| formula | space group | system | theory | remark | result | experiment |
|---|---|---|---|---|---|---|
| BaZnAsF | P4/nmm | Li on Zn's site, in the growth that favours it most | r²SCAN with HSE06 band edges | - | energy of formation for net charge 0 with the electron chemical potential at the VBM 0.34 eV; energy of formation for net charge -1 with the electron chemical potential at the VBM 0.37 eV | - |
| PdCrSbO6 | No. 102 | - | HSE | - | calculated Eg^dir 2.16 eV; calculated band gap including spin-orbit coupling 2.14 eV | - |
| Rb2BO2(OH) | No. 62 | - | r²SCAN shifted to the HSE06 gap | - | direct absorption edge (α = 1 μm⁻¹) 5.74 eV; calculated blueshift of the absorption onset from the bandgap 0.83 eV; direct absorption edge (α = 10 μm⁻¹) 7.66 eV; direct-transition absorption coefficient α(589 nm) 0.00 per μm; theoretical maximum power conversion efficiency of a 0.5 μm thick solar cell from direct absorption 0.0 % | - |
| RbLi2InCl6 | No. 148 | - | r²SCAN+D3(BJ)-ATM | - | formation energy from the elements -1.91 eV per atom | - |
| In3O4F | Cc | - | r²SCAN | - | C46 3.1 GPa | - |
| MnFeN | P31m | - | LDA | the magnetic order is undecided | largest atomic magnetic moment 1.12 Bohr magnetons; volume magnetization μ0M 0.67 T; magnitude of the spin polarization at the Fermi level 21 %; FM stabilisation energy against the most favourable competing order 0.0 meV per magnetic atom | - |
| terbium iron borate (TbFe3(BO3)4) | No. 155 | (10-11) surface, outermost layer 2 O, subsurface Fe, from the bulk band edges | HSE | 4f levels left out | surface electron affinity 4.57 eV | - |
| CdZnS2 | No. 8 | neutral cadmium vacancy (site 1 of 2), 32-atom cell | r²SCAN | - | mean outward NN displacement Δr around the defect -0.096 Å; maximum displacement of a host atom from its unrelaxed position 0.202 Å | - |
| copper(I) tetracyanoborate (CuBC4N4) | No. 215 | - | r²SCAN | - | high-frequency relative permittivity 3.12; ionic dielectric constant 0.18; refractive index (RI) 1.77; optical anisotropy Δn 0.000; below-bandgap Fresnel reflectance 0.077; electronic contribution to the polarizability 15.4 Å³ per formula unit | - |
| Fm-3m ScSe(100) on Fm-3m BaO(100) | - | - | r²SCAN+rVV10 with HSE06 band edges | this method failed a lab check: a barrier's change between two metals on one substrate | electron Schottky barrier -0.0390 eV; hole Schottky barrier 3.27 eV | - |
| CaMgZn4 | No. 216 | - | r²SCAN | - | electric field gradient Vzz at Ca 0.00 ×10²¹ V/m²; electric field gradient Vzz at Mg 0.00 ×10²¹ V/m²; electric field gradient Vzz at Zn -0.66 ×10²¹ V/m²; Zn quadrupolar asymmetry parameter ηQ 0.00; Zn quadrupolar coupling constant CQ (absolute value) 1.96 MHz; Zn NQR frequency ν_NQR (highest line) 0.588 MHz | - |
| fluorite-type AuIn2 | - | +1.6% uniaxial strain along [111], other dimensions held | GGA-PBEsol | - | D(E) averaged from about 0.2 eV below to about 0.2 eV above EF 0.348 states/eV per atom; mean Fermi velocity ⟨vF⟩ 11.45 10⁵ m/s; E_strain 1.318 meV/atom; applied uniaxial stress (σ > 0 for tension) 1.396 GPa | - |
| a-Si57C43 (at.%, mass density 2.589 g cm⁻³) | - | - | r²SCAN+rVV10 | a learned potential made the glass | k_min(300 K) in the Cahill-Pohl model 1.5 W/m·K; Cahill-Pohl minimum thermal conductivity at high temperature 2.1 W/m·K; compressional wave velocity 9.33 km/s; shear wave speed 5.97 km/s | - |
| BiScTe3 | R3m | - | HSE06+D3 | - | formation energy from the elements -0.83 eV per atom | - |
| TiV2O4 | No. 65 | - | r²SCAN+U | - | total magnetic moment per atom 0.00 μ_B/atom | - |
| La4N2Se2S | C2/m | - | r²SCAN | - | average vibrational frequency of the lanthanum atoms 120 1/cm; average vibrational frequency of the nitrogen atoms 415 1/cm; average vibrational frequency of the selenium atoms 105 1/cm; average vibrational frequency of the sulfur atoms 223 1/cm | - |
| Ni2RhAl | No. 123 | - | r²SCAN | - | calculated band gap 0.00 eV | - |
| SrHgSn | No. 186 | - | r²SCAN | - | lattice parameter a 4.929 Å; c-axis lattice parameter 8.357 Å; density 7.685 g/cm^3; avg. NN distance rNN 3.053 Å | - |
| Pd5Sn | Pmmn | - | r²SCAN | - | θD from the mean sound velocity 275.4 K | - |
| hcp ruthenium metal | No. 194 | (0001) surface | r²SCAN | - | workfunction 5.01 eV | work function = 5.4 eV (hcp, single crystal, (0001) face) |
| Fr2TlAuCl6 | No. 225 | - | r²SCAN+rVV10 | - | N(EF) including spin-orbit coupling 0.28 per eV per atom | - |
| Ca2LaIn3 | Cmmm | - | r²SCAN | - | first-neighbor distance r(Ca–In) 3.28 Å; first-neighbor distance r(La–In) 3.37 Å | - |
| a-Si33.33O66.67 (at.%) | - | iron incorporated on the silicon site | HSE | this method missed its lab check; a learned potential made the glass; HSE06 spreads holes too much in silica; often inside a band | spread (1σ) across sites of the vertical defect level above Ev for charge 0 to +1 0.08 eV; spread (1σ) across sites of the vertical defect level above Ev for charge -1 to -2 0.16 eV | - |
| stannite Cu2CdSiTe4 | No. 121 | tellurium vacancy, in the growth that favours it most | r²SCAN+rVV10 with HSE06 band edges | - | energy of formation for net charge 0 with the electron chemical potential at the VBM 2.41 eV; energy of formation for net charge -1 with the electron chemical potential at the VBM 3.06 eV; energy of formation for net charge -2 with the electron chemical potential at the VBM 4.15 eV | - |
| BiNbO4 | C2/c | -2% biaxial strain in the (001) plane | GGA-PBEsol | - | lowest optical-branch frequency at the BZ center (negative for an imaginary mode) 84.48 1/cm | - |
| high-pressure monoclinic niobium trisulfide | - | - | r²SCAN+rVV10 | - | average Bader volume per Nb atom 11.6 Å3; average Bader volume per S atom 21.3 Å3 | - |
| BaCu | P63/mmc | - | r²SCAN+rVV10 | - | distance to the convex hull 0.0 meV/atom; cohesive energy 3.20 eV per atom; electronic density of states at the Fermi level N(EF) 0.51 per eV per atom; density 4.79 g/cm^3 | - |
| GaCrTe3 | No. 11 | - | r²SCAN+rVV10 | - | calculated band gap 0.21 eV | - |
| Fe3Rh4Si | No. 139 | - | r²SCAN | - | first-neighbor distance r(Fe–Rh) 2.52 Å; first-neighbor distance r(Rh–Si) 2.52 Å | - |
| MnFePd3Ni3 | No. 99 | copper incorporated on the manganese sublattice, 1 in 4 | GGA-PBEsol | - | D(E) averaged from about 0.4 eV below to about 0.4 eV above EF 0.824 states/eV per atom; spin polarization near EF -30.27 %; total magnetization of the cell 33.88 Bohr magnetons; maximum spin magnetic moment on a single atom 3.677 Bohr magnetons | - |
| PtP3 | Im-3 | - | r²SCAN | - | formation energy from the elements -0.44 eV per atom | - |
| Cs2Zn3Se4 | No. 72 | - | r²SCAN+rVV10 | - | me* (DOS) 0.22 m0; Nc at 300 K 2.6e+18 per cm³; energy offset of the second conduction band from the first 0.49 eV; hole effective mass 1.8 m0; mdh* 2.7 m0; effective density of states in the valence band at 300 K 1.1e+20 per cm³ | - |